Calculated properties

formula	space group	system	method	remark	result
tetragonal germanium monophosphide	-	-	r2SCAN, from the Fermi surface	-	direction-averaged plasma frequency 8.21 eV
Tb2TiO5	Pnma	-	DFT-r2SCAN	-	Ti–O nearest-neighbor distance 1.77 Å; Tb–O nearest-neighbor distance 2.28 Å
barium carbide (BaC6)	P63/mmc	-	DFT-r2SCAN	-	C11 653 GPa; C12 81.7 GPa; C13 21.4 GPa; C33 134 GPa; C44 17.7 GPa
sodium magnesium chloride (Na2MgCl4)	Pbam	-	DFT-r2SCAN	-	maximum phonon frequency 358 cm⁻¹; highest zone-center longitudinal optical phonon frequency 358 cm⁻¹; average phonon wavenumber 164 cm⁻¹; first-moment Debye temperature 315 K; widest gap in the phonon density of states 0 cm⁻¹; E_ZPE 30.5 meV/atom
alpha-quartz silicon(IV) oxide	-	(C_Si + N_O) complex	DFT-HSE06	-	transition level ε(0/-) measured from the VBM 3.96 eV; transition level ε(0/-) measured down from the CBM 3.83 eV
C13H9N3O	Cc	-	r2SCAN+rVV10	-	effective mass of electrons at an angle of 3° to the normal of the (100) plane 1.0 m_e; electron mass 3° off the c-axis 13 m_e; conduction-band effective mass along b 13 m_e
PdBr3F	C2/m	-	DFT-r2SCAN	-	atomic volume 23.5 Å³/atom
W2AlGaS8	Cm	+6.75% shear strain between [010] and [100]	DFT-r2SCAN	-	⟨d_NN⟩ 2.310 Å; minimum first-shell distance around Ga 2.311 Å; maximum first-shell Ga–neighbour separation r_max 2.558 Å
HfRhZn11	C2/m	-	DFT-r2SCAN	-	hyperbolic bandwidth 0.00 eV; avg. Im ε_inter for λ from 800 to 2500 nm 52
intermetallic Mn2Au5	C2/m	-	DFT-r2SCAN	-	modulus of the Mn atomic spin moment with SO coupling 4.27 μB
vanadium thallium hydride (VTlH)	P21/m	-	DFT-r2SCAN	-	max. atomic moment 1.52 μB; μ_0M_s 0.00 T; magnitude of the spin polarization at the Fermi level 0.00 %
delafossite copper scandium oxide	R-3m	temperature: 300	Boltzmann equation in r2SCAN+U	-	isotropically averaged lattice contribution to the thermal conductivity at 300 K (DFT+U, r2SCAN functional) 24.5 W/m·K; r2SCAN+U BTE phonon thermal conductivity κ_ph in the direction of poorest heat conduction at 300 K 20.63 W/m·K; ratio of κ_ph along the most conductive direction to that along the least conductive (300 K, Boltzmann equation, r²SCAN+U) 1.57; average frequency-normalised phonon broadening at 300 K from r2SCAN+U Boltzmann transport calculations 1.60 %; proportion of κ_lat due to intermode phonon tunnelling at 300 K (Boltzmann transport, r²SCAN+U) 0.62 %
eta-AuSn4	Ccce	-	Eliashberg theory (on r2SCAN's linear response, with PBEsol's spin-orbit correction)	-	γ (r2SCAN, with SOC correction if any) 9.05 mJ/(mol K²); anisotropic Eliashberg T_c (r2SCAN, with any spin-orbit correction) 3.0 K; λ_ep (r2SCAN, with any SOC correction) 0.80; superconducting critical temperature T_c (isotropic Migdal–Eliashberg, r2SCAN, with any spin–orbit coupling correction) 2.9 K; spread of the SC gap Δ(k) over the FS (r2SCAN, incl. any SOC correction) 24 %; clean-limit λ_L (r2SCAN, SOC-corrected where applicable) 52 nm
monoclinic dibarium magnesium disilicate	-	Li_Mg defect	r2SCAN with HSE06 band edges	further charges may be stable	zero-phonon line for electron capture in charge state 0 4.51 eV; lattice reorganization energy λ (e⁻ capture, initial q = 0) 1.47 eV; mean phonon energy ħω for electron capture at q = 0 68 meV; Huang–Rhys factor S (lower bound, electron capture, q = 0) 21.7; classical CC-diagram barrier to nonradiative electron trapping by a defect of charge 0 1.57 eV; emission peak energy for radiative electron capture in charge state 0 3.04 eV
cesium strontium bismuth bromide (CsSrBiBr6)	P312	-	r2SCAN+rVV10	-	mean Bader charge on cesium atoms 0.87 e; mean Bader charge on strontium atoms 1.59 e; mean Bader charge on bismuth atoms 1.55 e; mean Bader charge on bromine atoms -0.67 e
intermetallic Ir3Rh2	I4/mmm	-	HSEsol	-	density of states within about 0.4 eV of the Fermi energy 0.802 states/eV per atom